Q: What does r²SCAN+rVV10 give for Fm-3m Ag(111) on P-3m1 CaMg2As2(0001)?
A: The shortest distance across is 2.65 Å and the interface dipole is 1.24 eV.